DFT results

With r2SCAN+U+rVV10, we obtain for CsCdMn2Br8 (P-3) an energy above the convex hull of 103 meV atom⁻¹, a DOS at EF of 0.70 per eV per atom, a band-structure Sommerfeld coefficient γ_band of 19.9 mJ/(mol K²) and a volumetric mass density of 4.38 g cm⁻³.

With r²SCAN, we obtain for ScHf4N4 (I4/m) an energy above the convex hull of 77 meV atom⁻¹, an atomization energy per atom of 7.16 eV/atom, a DOS at EF of 0.32 per eV per atom, a band-structure Sommerfeld coefficient γ_band of 6.75 mJ/(mol K²), a volumetric mass density of 11.66 g cm⁻³ and a ΔEf with SOC of -1.752 eV/atom.

Calculations on the (100) facet of WRhNi6 (I4/mmm) (3.6 Å thick) with PBEsol+DMFT yield a Sommerfeld coefficient of 66.848 mJ/(mol K²).

With r²SCAN, we obtain for ScTe (P6_3/mmc) an energy above the convex hull of 19 meV atom⁻¹, an atomization energy per atom of 4.47 eV/atom, a DOS at EF of 0.59 per eV per atom, a band-structure Sommerfeld coefficient γ_band of 2.76 mJ/(mol K²), a volumetric mass density of 5.64 g cm⁻³ and a ΔEf with SOC of -1.313 eV/atom. Experiment gives ScTe (hexagonal, P63/mmc) a density of 5.65 g/cm³ (298 K).

With r²SCAN, we obtain for ZnGaPS (R3m) a CV,m at 50 K of 20.8 J/(mol K), a CV,m at 100 K of 47.6 J/(mol K), a CV,m at 200 K of 77.6 J/(mol K), a CV,m at 298 K of 88.4 J/(mol K), a CV,m at 600 K of 96.8 J/(mol K) and a CV,m at 1000 K of 98.8 J/(mol K).

With r²SCAN, we obtain for Ca3YIn4 (P4/mmm) an energy above the convex hull of 6 meV atom⁻¹, an atomization energy per atom of 3.08 eV/atom, a DOS at EF of 0.46 per eV per atom, a band-structure Sommerfeld coefficient γ_band of 8.72 mJ/(mol K²) and a volumetric mass density of 4.99 g cm⁻³.

Calculations on MnSiF6 (R-3) with r2SCAN+U yield a CV,m at 50 K of 28.0 J/(mol K), a CV,m at 100 K of 64.8 J/(mol K), a CV,m at 200 K of 120.0 J/(mol K), a CV,m at 298 K of 151.2 J/(mol K), a CV,m at 600 K of 184.0 J/(mol K) and a CV,m at 1000 K of 193.6 J/(mol K).

Calculations on Ni3GeP (Cm) with r²SCAN yield an energy above the convex hull of 88 meV atom⁻¹, an atomization energy per atom of 4.58 eV/atom, a DOS at EF of 0.49 per eV per atom, a band-structure Sommerfeld coefficient γ_band of 5.75 mJ/(mol K²) and a volumetric mass density of 7.70 g cm⁻³.

With r2SCAN+rVV10, we obtain for C8H4CuN2O4 (Pnma) a phonon entropy Sph(50 K) of 23 J/(mol K), a phonon entropy Sph(100 K) of 72 J/(mol K), a phonon entropy Sph(200 K) of 160 J/(mol K), a phonon entropy Sph(298 K) of 236 J/(mol K), a phonon entropy Sph(600 K) of 424 J/(mol K) and a phonon entropy Sph(1000 K) of 610 J/(mol K).

Calculations on alpha-Na2PtO3 with r²SCAN yield a CV,m at 50 K of 14.4 J/(mol K), a CV,m at 100 K of 45.0 J/(mol K), a CV,m at 200 K of 93.0 J/(mol K), a CV,m at 298 K of 117.6 J/(mol K), a CV,m at 600 K of 140.4 J/(mol K) and a CV,m at 1000 K of 146.4 J/(mol K).

Calculations on Ca2Pd6Sn (C2/m) with r²SCAN yield an energy above the convex hull of 38 meV atom⁻¹, an atomization energy per atom of 4.19 eV/atom, a DOS at EF of 0.28 per eV per atom, a band-structure Sommerfeld coefficient γ_band of 5.94 mJ/(mol K²), a volumetric mass density of 8.10 g cm⁻³ and a ΔEf with SOC of -0.626 eV/atom.

Calculations on Zn0.74Si0.26O1.26 glass with r2SCAN+rVV10 (remark: a learned potential made the glass) yield a vibrational entropy at 300 K of 2.47 k_B per atom and an energy of zero-point motion of 73.5 meV atom⁻¹.

With r²SCAN, we obtain for Zr5Ge3 (P6_3/mcm) a heat capacity at constant pressure (T = 300 K) of 192.8 J/(mol K), a specific heat capacity at 300 K of 0.286 J/(g K) and an electronic contribution to the heat capacity of 2.4 J/(mol K).

Calculations on NbMnGe (P-62m) with r2SCAN, harmonic yield a r2SCAN first phonon gap ω_top/ω_bottom (no gap = 1) of 1, a zero-point energy (ZPE) calculated with r2SCAN of 36.0 meV atom⁻¹ and a vibrational contribution to the entropy at 298 K using the r²SCAN functional of 87.6 J/(mol K).

With r²SCAN, we obtain for Hf3VFe4 (P4/mmm) an energy above the convex hull of 121 meV atom⁻¹, an atomization energy per atom of 5.38 eV/atom, a DOS at EF of 0.58 per eV per atom, a band-structure Sommerfeld coefficient γ_band of 10.88 mJ/(mol K²), a volumetric mass density of 11.19 g cm⁻³ and a ΔEf with SOC of -0.091 eV/atom.

With r2SCAN+U, we obtain for SrLa2Mn3O9 (P-3c1) an energy above the convex hull of 0.0 meV atom⁻¹, a DOS at EF of 0.07 per eV per atom, a band-structure Sommerfeld coefficient γ_band of 2.6 mJ/(mol K²) and a volumetric mass density of 6.38 g cm⁻³.

Calculations on Sr2CuN (Cmcm) with r²SCAN yield an energy above the convex hull of 165 meV atom⁻¹, an atomization energy per atom of 3.42 eV/atom, a DOS at EF of 0.11 per eV per atom, a band-structure Sommerfeld coefficient γ_band of 1.00 mJ/(mol K²) and a volumetric mass density of 4.54 g cm⁻³.

Calculations on FeGa2TeO8 (Cmmm) with r2SCAN+U yield an energy above the convex hull of 83 meV atom⁻¹, a DOS at EF of 0.19 per eV per atom, a band-structure Sommerfeld coefficient γ_band of 5.3 mJ/(mol K²), a volumetric mass density of 6.05 g cm⁻³ and a ΔEf with SOC of -1.595 eV/atom.

Calculations on Mg3ZrZn4 (P4/mmm) with r²SCAN yield an energy above the convex hull of 46 meV atom⁻¹, an atomization energy per atom of 2.26 eV/atom, a DOS at EF of 0.31 per eV per atom, a band-structure Sommerfeld coefficient γ_band of 5.92 mJ/(mol K²) and a volumetric mass density of 5.09 g cm⁻³.

Calculations on Ta3WMo2 (P4/mmm) with PBEsol+DMFT yield a Sommerfeld coefficient of 9.582 mJ/(mol K²).

With r²SCAN, we obtain for Sc5In (Cm) an energy above the convex hull of 74 meV atom⁻¹, an atomization energy per atom of 3.94 eV/atom, a DOS at EF of 0.74 per eV per atom, a band-structure Sommerfeld coefficient γ_band of 10.50 mJ/(mol K²) and a volumetric mass density of 3.91 g cm⁻³.

Calculations on Ca2WSeO8 (I-4) with PBEsol yield an ε∞ (isotropic average) of 3.704, an average linear CTE at 300 K of 12.60 ppm/°C, a Grüneisen parameter at 300 K of 1.311, a Cp at 300 K of 228.0 J/(mol K), a standard entropy at 298.15 K of 241.9 J/(mol K) and a directionally averaged long-wavelength refractive index of 1.925.

Calculations on Fe0.83B0.12P0.05 glass with r²SCAN (remark: a learned potential made the glass) yield a vibrational entropy at 300 K of 3.21 k_B per atom and an energy of zero-point motion of 44.8 meV atom⁻¹.

Calculations on La2Co2AlC (Immm) with r²SCAN yield an energy above the convex hull of 0.0 meV atom⁻¹, an atomization energy per atom of 5.06 eV/atom, a DOS at EF of 0.56 per eV per atom, a band-structure Sommerfeld coefficient γ_band of 7.92 mJ/(mol K²) and a volumetric mass density of 6.27 g cm⁻³.

Calculations on ScZrSnC (P6_3mc) with r²SCAN yield an energy above the convex hull of 7 meV atom⁻¹, an atomization energy per atom of 6.00 eV/atom, a DOS at EF of 0.25 per eV per atom, a band-structure Sommerfeld coefficient γ_band of 2.32 mJ/(mol K²), a volumetric mass density of 6.11 g cm⁻³ and a ΔEf with SOC of -0.850 eV/atom.

Calculations on RaZn7Sc16O32 (P-43m) with PBEsol, harmonic yield a top-to-bottom frequency ratio of the lowest-lying gap in the PBEsol phonon spectrum (1 when there is no gap) of 1, a zero-point vibrational energy calculated with PBEsol of 63.4 meV atom⁻¹ and a S_vib (298 K, PBEsol) of 1053 J/(mol K).

With PBEsol+DMFT, we obtain for MoAl3 (Fmmm) a Sommerfeld coefficient of 8.956 mJ/(mol K²).

With r2SCAN, harmonic, at constant volume, we obtain for Cu2SnSe2S (Cmc2_1) a harmonic heat capacity at 298 K by r2SCAN of 141.6 J/(mol K).

With a learned potential, harmonic, on a structure that the potential relaxed and DFT didn't, we obtain for AlSi3C3N (Pm) a MLIP ratio of the top to the bottom of the first phonon gap (1 if gapless) of 1.03, a zero-point energy from a machine-learned potential of 109.1 meV atom⁻¹ and a MLIP vibrational entropy S_vib at 298 K of 68.8 J/(mol K).

Calculations on Sm2Ru3Si5 (P4/mnc) with r²SCAN yield an energy above the convex hull of 0.0 meV atom⁻¹, a DOS at EF of 0.26 per eV per atom, a band-structure Sommerfeld coefficient γ_band of 6.2 mJ/(mol K²) and a volumetric mass density of 7.50 g cm⁻³.

With r²SCAN, we obtain for BaIrF6 (R-3) a phonon entropy Sph(50 K) of 25.6 J/(mol K), a phonon entropy Sph(100 K) of 72.8 J/(mol K), a phonon entropy Sph(200 K) of 156.0 J/(mol K), a phonon entropy Sph(298 K) of 219.2 J/(mol K), a phonon entropy Sph(600 K) of 345.6 J/(mol K) and a phonon entropy Sph(1000 K) of 444.0 J/(mol K).

Calculations on TaNi2 (Fmmm) with PBEsol+DMFT yield a Sommerfeld coefficient of 3.336 mJ/(mol K²).